DFT results

With DFT-r2SCAN, we obtain for tetragonal Ba3 Nb2 O7 (No. 139) (remark: metallic, and in good metals electrons carry most of the heat) a Wiedemann–Franz electronic thermal conductivity at 300 K of 36.00 W m⁻¹ K⁻¹, an average sound velocity v_m of 3.63 km s⁻¹, a longitudinal sound velocity along the fastest direction of 6.58 km s⁻¹, a minimum acoustic velocity v_min over all propagation directions of 2.83 km s⁻¹, a polycrystalline acoustic impedance of 39.1 MRayl and a minimum lattice thermal conductivity at 300 K (Cahill model) of 0.99 W m⁻¹ K⁻¹.

With DFT-r2SCAN, we obtain for tetragonal Ag2 Mg1 Sn1 (No. 123) (remark: metallic, and in good metals electrons carry most of the heat) a Wiedemann–Franz electronic thermal conductivity at 300 K of 99 W m⁻¹ K⁻¹, a Pugh's ductility index (B/G) of 3.21, a longitudinal acoustic velocity of 3.72 km s⁻¹, a sound velocity v_T (shear mode) of 1.75 km s⁻¹, a mean sound velocity v_m of 1.96 km s⁻¹, a θ_D of 218 K and a minimum phonon thermal conductivity of 0.56 W m⁻¹ K⁻¹.